Computed values

normal spinel In$_2$MgS$_4$ by DFT-r2SCAN => centre wavenumber of the strongest Raman band 354 cm-1, area fraction of the most intense Raman line in per cent 87, scattering efficiency of the strongest Raman line 300 ×10⁻⁹ per cm per sr, Raman efficiency summed over all modes 340 ×10⁻⁹ per cm per sr, average high-frequency dielectric constant ε$_∞$ 5.61
Mg3ZnO4 in P-43m by DFT-r2SCAN => centre wavenumber of the strongest Raman band 407 cm-1, area fraction of the most intense Raman line in per cent 37, scattering efficiency of the strongest Raman line 12 ×10⁻⁹ per cm per sr, Raman efficiency summed over all modes 32 ×10⁻⁹ per cm per sr, average high-frequency dielectric constant ε$_∞$ 3.12
WAlLaO$_6$ in P312 by DFT-r2SCAN => centre wavenumber of the strongest Raman band 823 cm-1, area fraction of the most intense Raman line in per cent 40, scattering efficiency of the strongest Raman line 260 ×10⁻⁹ per cm per sr, Raman efficiency summed over all modes 660 ×10⁻⁹ per cm per sr, average high-frequency dielectric constant ε$_∞$ 4.14
BOF in Cm by r2SCAN+rVV10 and r2SCAN => centre wavenumber of the strongest Raman band 814 cm-1, area fraction of the most intense Raman line in per cent 67, scattering efficiency of the strongest Raman line 26 ×10⁻⁹ per cm per sr, Raman efficiency summed over all modes 38 ×10⁻⁹ per cm per sr, average high-frequency dielectric constant ε$_∞$ 2.10
LiAsSe2 in Cc by DFT-r2SCAN => centre wavenumber of the strongest Raman band 175 cm-1, area fraction of the most intense Raman line in per cent 18, scattering efficiency of the strongest Raman line 44000 ×10⁻⁹ per cm per sr, Raman efficiency summed over all modes 250000 ×10⁻⁹ per cm per sr, average high-frequency dielectric constant ε$_∞$ 9.40